Calculated properties

With r2SCAN+rVV10, we obtain for RbBaUSe₄ (rubidium barium uranium selenide) (I4mm, tetragonal) a conventional cell volume of 483.0 Å³ and a number of atoms in the cell of 14.
With PBEsol, we obtain for AgHg2AlO4 (I-42m) a volume of the unit cell of 237.3 Å³, a number of formula units Z of 2 and a volume per atom of 14.83 Å³.
With PET-OMAD-S (machine-learned potential), we obtain for Bi₂GeS₄ (I4̄m2, tetragonal) a volume of the unit cell (14 atoms) of 333.5 Å³ and a volume per atom of 23.82 Å³.
Calculations on the Rh-Pt-Al compound Rh₄Pt₂Al₇ (P1̄, triclinic) with r2SCAN yield a volume of the conventional unit cell of 184.5 Å³ and a number of atoms in the cell of 13.
Calculations on As₃In₄Sb (P4̄3m, cubic) with PET-OMat-S+D3(BJ) (machine-learned potential) yield a cell volume V of 241.5 Å³ and a number of formula units Z of 1.
With r2SCAN, we obtain for the Ba-Zn compound BaZn (Pm3̄m, cubic) a unit cell volume of 68.72 Å³, a number of atoms in the cell of 2 and a volume per atom of 34.36 Å³.
Calculations on Zr₄HfMoN₆ (zirconium hafnium molybdenum nitride) (C2/m, monoclinic) with HSE06 yield a cell volume V of 319.0 Å³, a number of atoms in the cell of 24 and a volume per atom of 13.29 Å³.
With PBEsol, we obtain for Mg2CdZnO4 (P4mm) a volume of the unit cell of 84.77 Å³ and a number of atoms in the cell of 8.
Calculations on Al₆Ga₂NP₇ (Cm, monoclinic) with PET-OMat-S+D3(BJ) (machine-learned potential) yield a unit cell volume (32 atoms) of 599.7 Å³.
With PET-OMAD-S (machine-learned potential), we obtain for F₂HNa₃ (C2/m, monoclinic) a volume of the unit cell of 308.6 Å³ and a number of atoms in the cell of 24.
With r2SCAN+U, we obtain for Ce₂Hf₂O₇ pyrochlore a unit cell volume of 1231 Å³, a number of atoms in the cell of 88 and a volume per atom of 13.99 Å³.
Calculations on InAlSb₂ (indium aluminum antimonide) (P3m1, trigonal) with PBEsol yield a unit cell volume of 378.9 Å³ and a number of atoms in the cell of 12.
Calculations on Mg₂CrRuO₆ (magnesium chromium ruthenium oxide) (R3, rhombohedral) with r2SCAN+U yield a cell volume V (hexagonal axes) of 301.8 Å³ and a number of atoms in the cell of 30.
Calculations on Cu₂S₃Si (Imm2, orthorhombic) with LDA yield a volume of the unit cell (Z = 2) of 200.2 Å³ and a volume per atom of 16.68 Å³.
Calculations on Ti4ZnGa5 (P4/m) with r2SCAN yield a unit-cell volume of 153.3 Å³ and a number of formula units Z of 1.
With LAK, we obtain for the Mo-Cr-Al compound MoCrAl (I4mm, tetragonal) a unit cell volume (6 atoms) of 86.50 Å³.